Calculated properties

| crystal | space group | method | result |
|---|---|---|---|
| AuAg3 | C2/m | EAM (force field) | cell volume V (Z = 4) 270.7 Å³ |
| Mn2Rh2O7 | Fd-3m | r2SCAN+U | cell volume V (Z = 8) 928.4 Å³; volume per atom 10.55 Å³ |
| tetragonal Ni4PdPt3 | I4/mmm | DFT (r2SCAN) | unit cell volume (Z = 2) 209.5 Å³ |
| delta-WN | P-6m2 | DFT (LDA) | unit-cell volume 19.67 Å³; number of atoms in the cell 2 |
| tetragonal LaCo9Si4 | I4/mcm | DFT (r2SCAN) | unit-cell volume (Z = 4) 693.3 Å³ |
| monoclinic ScInN2 | Cm | DFT-PBEsol | cell volume 235.4 Å³; number of atoms in the cell 16 |
| orthorhombic LaMn2SiN | Cmcm | DFT (r2SCAN) | unit cell volume 320.8 Å³; number of atoms in the cell 20 |
| monoclinic Co2FeSe4 | Cm | DFT (r2SCAN) | unit cell volume (Z = 2) 243.9 Å³; volume per atom 17.42 Å³ |
| rhombohedral Rb4ZnSb2 | R-3m | hybrid DFT (HSE06) | cell volume V (hexagonal axes) 1017 Å³; number of atoms in the cell 21 |
| Rb2CuAuI6 | C2/m | r2SCAN+rVV10 | volume of the conventional unit cell 765.4 Å³; number of atoms in the cell 20 |
| monoclinic TiSi2O6 | C2 | HSEsol | unit-cell volume 261.2 Å³; number of formula units Z 2 |
| hexagonal Hf3Nb2Ga3 | P63/mcm | DFT-PBE | cell volume V (Z = 2) 297.9 Å³ |
| WFeIr2 | I4/mmm | DFT (r2SCAN) | unit cell volume (8 atoms) 112.5 Å³ |
| tetragonal NdB4 | P4/mbm | PBE0 | cell volume (Z = 4) 213.6 Å³ |
| cubic Fe3PdN | Pm-3m | SevenNet-l3i5 (machine-learned potential) | cell volume (5 atoms) 57.64 Å³ |
| hexagonal LaHg2 | P6/mmm | DFT (LDA) | unit cell volume (Z = 1) 72.87 Å³ |